Simulation summary

rev-vdW-DF2 predicts that PbGa8O12F4 (No. 12) has a net moment of 0.00 μB/formula unit.
DFT (r2SCAN) predicts that Au3Zn (No. 139) has a net moment of 0.00 μB/formula unit.
revPBE predicts that yttrium barium copper oxide (No. 47) has a net moment of 0.00 μB/formula unit.
HSE06+D3 predicts that Ga34Ge3S35 (Cm) has a net moment of 0.00 μB/formula unit.
DFT (r2SCAN) predicts that Pt2Ga7Si (P-4m2) has a net moment of 0.00 μB/formula unit.
DFT (r2SCAN) gives Fe2P3S (No. 6) a net moment of 0.35 μB/formula unit.
DFT (r2SCAN) gives ZnBe4Se5 (I-4m2) a net moment of 0.00 μB/formula unit.
r²SCANh gives LiCaSb (No. 62) a net moment of 0.00 μB/formula unit.
DFT (LDA) gives Hf2CrN3 (No. 71) (remark: another spin order may be lower) a net moment of 2.10 μB/formula unit.
r²SCAN+D3 predicts that tetragonal iron(II) telluride (No. 129) (remark: D3 may have made this false; in its own antiferromagnetic order) has a net moment of 0.00 μB/formula unit.
DFT (r2SCAN) gives CaNi6InN2 (No. 225) a net moment of 0.00 μB/formula unit.
DFT (PBEsol) predicts that TaCrP2 (Imm2) (remark: doubtful) has a net moment of 0.00 μB/formula unit.
DFT (PBEsol) predicts that CoPt4 (No. 87) has a net moment of 2.87 μB/formula unit.
optB86b-vdW predicts that BaIrSi (No. 129) has a net moment of 0.00 μB/formula unit.
DFT (r2SCAN) predicts that Cu6GaO8Br (No. 225) has a net moment of 0.00 μB/formula unit.
DFT (r2SCAN) predicts that In2W6N9 (No. 189) has a net moment of 0.00 μB/formula unit.
r²SCAN+rVV10 gives SrAg2SiS4 (I222) a net moment of 0.00 μB/formula unit.
DFT (PBE) gives UMnB4 (No. 65) a net moment of 0.00 μB/formula unit.
DFT (PBE) gives manganese(II) fluoride (No. 227) a net moment of 0.00 μB/formula unit.
DFT (r2SCAN) predicts that FePtAl2 (No. 225) has a net moment of 0.00 μB/formula unit.
DFT (r2SCAN) predicts that Ta2NbB3O12 (No. 141) has a net moment of 0.00 μB/formula unit.
DFT (LDA) predicts that Pd6NiBi (No. 123) (remark: another spin order may be lower) has a net moment of 1.17 μB/formula unit.
DFT (PBE) predicts that Cu4O3 (No. 141) (remark: other calculations of this phase find no net moment) has a net moment of 1.00 μB/formula unit.
DFT (r2SCAN) predicts that HgPb (No. 123) has a net moment of 0.00 μB/formula unit.
optB88-vdW gives Mn2Au3Al (P4mm) (remark: another spin order may be lower) a net moment of 7.95 μB/formula unit.
DFT (r2SCAN) predicts that PtSi2O6 (No. 5) has a net moment of 0.00 μB/formula unit.
DFT (r2SCAN) gives SmMn6Ge6 (No. 191) (remark: 4f moments left out) a net moment of 0.00 μB/formula unit.
DFT (PBE) gives K2FeF6 (No. 139) a net moment of 4.00 μB/formula unit.
r²SCAN+rVV10 predicts that Bi16CrMoSb14Te48 (No. 8) has a net moment of 0.00 μB/formula unit.
DFT (r2SCAN) gives Li4SrAl2N4 (No. 14) a net moment of 0.00 μB/formula unit.
DFT (r2SCAN) gives Y2TiAl (No. 11) a net moment of 0.23 μB/formula unit.
DFT (PBE) gives Mn4FeC2 (No. 1) a net moment of 0.00 μB/formula unit.